- HgCuAgSiSe4 (I-4, tetragonal), electrons: r2SCAN+SOC (remark: The undoped crystal's own electrons and holes change the coefficient by 10 μV/K or more up to 10¹⁸ per cm³ at 600 K and up to 10¹⁹ at 900 K, and the second set's often at heavier doping and lower temperature too. Those values hang on the gap, and on giving electrons and holes the same relaxation time. r2SCAN usually makes a gap too narrow. HSE06 gives these bands a gap of 0.80 eV) highest power factor over relaxation time (300 K) 3.7 ×10¹⁰ W/(m K² s), highest power factor over relaxation time (600 K) 13 ×10¹⁰ W/(m K² s), highest power factor over relaxation time (900 K) 24 ×10¹⁰ W/(m K² s)
- NpCdO4 (Cmmm, orthorhombic): r²SCAN electron density of states mass 4.3 m_e, effective density of conduction states at 300 K 2.2e+20 per cm³, distance to the next conduction band of its spin 0.05 eV, hole density of states mass 24 m_e, effective density of valence states at 300 K 2.9e+21 per cm³, distance to the next valence band of its spin 0.67 eV
- Al3BN4 (P-43m, cubic), (110) biaxial strain, ε = -0.5%: DD-RSH-CAM calculated band gap 5.54 eV
- ZrSrAs2 (R3m, rhombohedral): r2SCAN+rVV10 unscreened plasma energy of free electrons 1.81 eV, least unscreened plasma energy over polarisations 1.26 eV, lowest plasmon 0.46 eV, width of clear window above plasmon 0.19 eV, sunlight absorbed by an opaque piece 59 %, daylight through a 10 nm film 53 %